Simulation summary

DFT (r2SCAN) gives orthorhombic ZrRuB4 [Pbam, No. 55] an avg. Bader charge (Zr) of 1.90 e, an avg. Bader charge (Ru) of -0.04 e and an avg. Bader charge (B) of -0.47 e.
DFT (r2SCAN) gives monoclinic Pd4Pt2Au3 [C2/m, No. 12] an avg. Bader charge (Pd) of 0.09 e, an avg. Bader charge (Pt) of -0.10 e and an avg. Bader charge (Au) of -0.06 e.
DFT (r2SCAN) gives PdAg [I41/amd] an avg. Bader charge (Pd) of -0.12 e and an avg. Bader charge (Ag) of 0.12 e.
r2SCAN+U predicts that triclinic MgCrSF5 [P-1, No. 2] has an avg. Bader charge (Mg) of 1.80 e, an avg. Bader charge (Cr) of 1.98 e, an avg. Bader charge (S) of 0.13 e and an avg. Bader charge (F) of -0.78 e.
DFT (r2SCAN) predicts that hexagonal Tb2Co2I [P63/mmc, No. 194] has an avg. Bader charge (Tb) of 1.47 e, an avg. Bader charge (Co) of -1.04 e and an avg. Bader charge (I) of -0.86 e.
DFT (r2SCAN) predicts that monoclinic HfZr2NiPd3As4 [Pm, No. 6] has an avg. Bader charge (Hf) of 1.69 e, an avg. Bader charge (Zr) of 1.69 e, an avg. Bader charge (Ni) of -0.17 e, an avg. Bader charge (Pd) of -0.47 e and an avg. Bader charge (As) of -0.87 e.
DFT (r2SCAN) gives orthorhombic Ti2PtCu3 [Fddd, No. 70] an avg. Bader charge (Ti) of 1.40 e, an avg. Bader charge (Pt) of -1.70 e and an avg. Bader charge (Cu) of -0.37 e.
DFT (r2SCAN) predicts that tetragonal Nb5As4 [I4/m, No. 87] has an avg. Bader charge (Nb) of 0.87 e and an avg. Bader charge (As) of -1.09 e.
DFT (r2SCAN) gives rhombohedral La2MgIrO6 [R-3, No. 148] an avg. Bader charge (La) of 2.14 e, an avg. Bader charge (Mg) of 1.76 e, an avg. Bader charge (Ir) of 1.71 e and an avg. Bader charge (O) of -1.29 e.
r2SCAN+U gives NaCuAsO4 [P21/c] an avg. Bader charge (Na) of 0.89 e, an avg. Bader charge (Cu) of 1.29 e, an avg. Bader charge (As) of 2.83 e and an avg. Bader charge (O) of -1.25 e.
r2SCAN+U gives AgVP2O7 [P21/c] an avg. Bader charge (Ag) of 0.75 e, an avg. Bader charge (V) of 2.08 e, an avg. Bader charge (P) of 3.88 e and an avg. Bader charge (O) of -1.51 e.
DFT (r2SCAN) gives orthorhombic Na3GaP2 [Ibam, No. 72] an avg. Bader charge (Na) of 0.82 e, an avg. Bader charge (Ga) of 0.76 e and an avg. Bader charge (P) of -1.61 e.